Simulation summary

DFT (r2SCAN) gives monoclinic Cu2SrGeS4 (No. 5) (at a temperature of 300 K) a phonon frequency below which 50% of the heat is carried for a grain size of 100 nm of 40 cm⁻¹ and a phonon frequency below which 90% of the heat is carried for a grain size of 100 nm of 117 cm⁻¹.

MPB, on r2SCAN predicts that In2TeS4 (I4/m) (gap: own) has a min. wavelength for anomalous dispersion (negative β2) in a waveguide of 843 nm.

DFT (r2SCAN) predicts that the (11-20) surface of KNaTeO3·3H2O (P31c) (ending in H over O (out of O3H), H, O (out of OH) and H and, on the other side, ending in H (out of OH) over O2H (out of O3H), H and O) has an average surface energy of 0.42 J/m^2, an ESS − EV (filled surface states) of 0.55 eV, a bulk CBM minus lowest unoccupied surface-state energy of 0.23 eV and a tensile surface stress averaged over both faces and all in-plane directions of 0.0 N/m.

r2SCAN+rVV10 gives CoAl (110) bonded to N-terminated Ta2N (11−21) a work of separation of 3.16 J/m^2, a work of adhesion Wad (at most 2γ_metal) of 3.16 J/m^2, an equilibrium wetting angle θeq of 80 ° and a metal–substrate distance of 1.37 Å.

PET-OMAD-S (machine-learned potential) predicts that a neutral C-on-S antisite in Hf4C3S (P63/mmc) (48-atom cell, from the pure elements) has a defect formation energy of 2.85 eV.

DFT (r2SCAN) predicts that RbMo2PoO8 (C2/c) has a net magnetization of 0.072 T and a spin polarization of the density of states at the Fermi level of 95 %.

hybrid DFT (HSE06) predicts that tetragonal ZnPt4Mn (No. 123) (remark: not the ground state) has a cell volume per atom of 14.9 A^3/atom.

HSE06+SOC gives rocksalt ZrC (No. 225) a S (undoped, 300 K) of -9 μV/K, a S (undoped, 600 K) of -15 μV/K and a S (undoped, 900 K) of -19 μV/K.